PBEsol+DMFT at 600 K with a fixed double counting, paramagnetic gives CoK2O3 (Cmcm) (double counting: fixed, kelvin: 600) a mass enhancement by DMFT of 2.9, an electronic heat capacity coefficient γ by DMFT, per formula unit of 104.4 mJ/(mol K²), a paramagnet's largest lasting local moment along one axis by DMFT of 1.3 μB and a largest instantaneous local moment along one axis by DMFT of 1.99 μB.

PBEsol+DMFT at 600 K with a fixed double counting, paramagnetic gives BeFeRbAs2 (P42/mmc) (double counting: fixed, kelvin: 600) a mass enhancement by DMFT of 3.3, an electronic heat capacity coefficient γ by DMFT, per formula unit of 31.5 mJ/(mol K²), a paramagnet's largest lasting local moment along one axis by DMFT of 2.0 μB and a largest instantaneous local moment along one axis by DMFT of 2.45 μB.

PBEsol+DMFT at 600 K, paramagnetic gives NiSBr (Pmmn) a mass enhancement by DMFT of 1.2, an electronic heat capacity coefficient γ by DMFT, per formula unit of 5.0 mJ/(mol K²), a largest instantaneous local moment along one axis by DMFT of 1.07 μB, a paramagnet's largest lasting local moment along one axis by DMFT of 0.1 μB and a paramagnet's gap by DMFT of 0.0 eV.